Calculated properties

r2SCAN meta-GGA predicts that ordered Sc₀.₁₂₅Al₀.₈₇₅N (Cm) has an explicit (electron-phonon) part of the temperature derivative of the energy gap at 300 K of -0.56 meV/K, a band gap ZPR at fixed lattice parameters of -427 meV and a fixed-lattice el-ph ΔEg(300 K) including ZPR of -510 meV.
HSE06 hybrid DFT gives Sr₂Cu₃O₂Se₂ (I4/mmm) a computed bandgap of 0.88 eV.
r2SCAN meta-GGA gives hexagonal close-packed yttrium (remark: without LO-TO splitting) an ω_max(Γ) of 124 1/cm.
r²SCAN+U gives MgAm₆WO₁₂ (R-3) a nearest-neighbour bond length d(W–O) of 2.01 Å, a nearest-neighbour bond length d(Mg–O) of 2.12 Å and a nearest-neighbour bond length d(Am–O) of 2.30 Å.
r2SCAN meta-GGA predicts that Sc2PdCuGa4 (Amm2) has an unscreened intraband plasma energy of 3.38 eV, a minimum principal-axis bare plasma energy ħω_p,min of 2.41 eV, a lowest volume plasmon energy Ep of 14.34 eV, a solar absorptivity of the opaque material of 44 %, a fraction of daylight transmitted by a 10-nm-thick film of 22 % and a width of the energy range where the principal components of Re ε differ in sign of 0.00 eV.
r²SCAN with HSE06 band edges gives Sn incorporated on the In sublattice in Sr₂InTaO₆ (C2/m) a number of unpaired electrons per defect of charge +1 of 0.00 and a number of unpaired electrons per defect of charge 0 of 1.
HSE06 hybrid DFT gives MnGa₂AlSe₆ (C2/c) a computed band gap in one spin channel of 1.72 eV.
r2SCAN meta-GGA predicts that Ca₅Ga₂Sn₅ (C2/m) has a mean Bader charge on calcium atoms of 1.35 e, a mean Bader charge on gallium atoms of -0.50 e and a mean Bader charge on tin atoms of -1.15 e.